First-principles data

amorphous Hf53Zr34Ti13 oxide by r2SCAN+rVV10 (remark: a learned potential made the glass) => phonon entropy at 300 K 2.33 k_B per atom, zero-point vibrational energy 68.8 meV per atom
amorphous Hf51Ta49 oxide by r2SCAN+rVV10 (remark: a learned potential made the glass) => phonon entropy at 300 K 2.42 k_B per atom, zero-point vibrational energy 70.4 meV per atom
a-Ti$_{55}$Zr$_{14}$Y$_{12}$N$_{19}$ by r²SCAN (remark: a learned potential made the glass; some cells are partly ordered) => phonon entropy at 300 K 3.34 k_B per atom, zero-point vibrational energy 45.1 meV per atom
amorphous Ge28Sb14Te34Se24 by r2SCAN+rVV10 (remark: a learned potential made the glass) => phonon entropy at 300 K 5.45 k_B per atom, zero-point vibrational energy 21.7 meV per atom
amorphous Ta52Y37Si11 oxide by r2SCAN+rVV10 (remark: a learned potential made the glass) => phonon entropy at 300 K 2.39 k_B per atom, zero-point vibrational energy 71.9 meV per atom
amorphous Si40Al31Hf29 oxynitride with 39% N by r2SCAN+rVV10 (remark: a learned potential made the glass) => phonon entropy at 300 K 1.77 k_B per atom, zero-point vibrational energy 91.4 meV per atom
amorphous 67.5SiO$_2$-23.8La$_2$O$_3$-8.6Al$_2$O$_3$ (mol%) by r2SCAN+rVV10 (remark: a learned potential made the glass) => phonon entropy at 300 K 2.19 k_B per atom, zero-point vibrational energy 84.9 meV per atom
a-Ge$_{24}$Si$_{16}$Sb$_{15}$Te$_{45}$ by r2SCAN+rVV10 (remark: a learned potential made the glass) => phonon entropy at 300 K 5.10 k_B per atom, zero-point vibrational energy 26.5 meV per atom
an amorphous solid of 70.0% TeO2, 20.0% WO3, 10.0% La2O3 by moles by r2SCAN+rVV10 (remark: a learned potential made the glass) => phonon entropy at 300 K 2.90 k_B per atom, zero-point vibrational energy 63.2 meV per atom
amorphous 78SiO$_2$·22ZrO$_2$ by r2SCAN+rVV10 (remark: a learned potential made the glass) => phonon entropy at 300 K 1.84 k_B per atom, zero-point vibrational energy 96.7 meV per atom
amorphous 44.6Al$_2$O$_3$-33.9Y$_2$O$_3$-21.4ZrO$_2$ (mol%) by r2SCAN+rVV10 (remark: a learned potential made the glass) => phonon entropy at 300 K 2.07 k_B per atom, zero-point vibrational energy 76.2 meV per atom
amorphous 90.5In$_2$O$_3$·9.5ZnO by r2SCAN+rVV10 (remark: a learned potential made the glass) => phonon entropy at 300 K 2.74 k_B per atom, zero-point vibrational energy 59.2 meV per atom
amorphous 90.5Ga$_2$O$_3$·9.5MgO by r2SCAN+rVV10 (remark: a learned potential made the glass) => phonon entropy at 300 K 2.27 k_B per atom, zero-point vibrational energy 71.5 meV per atom
Cu$_{59}$Zr$_{41}$ metallic glass by r²SCAN (remark: a learned potential made the glass) => phonon entropy at 300 K 4.41 k_B per atom, zero-point vibrational energy 27.4 meV per atom
Ca$_{54}$Ti$_{21}$Zr$_{18}$Ni$_7$ metallic glass by r²SCAN (remark: a learned potential made the glass; the alloy has partly unmixed) => phonon entropy at 300 K 4.75 k_B per atom, zero-point vibrational energy 24.9 meV per atom
amorphous 57HfO$_2$-24SiO$_2$-19MgO (mol%) by r2SCAN+rVV10 (remark: a learned potential made the glass) => phonon entropy at 300 K 2.19 k_B per atom, zero-point vibrational energy 77.3 meV per atom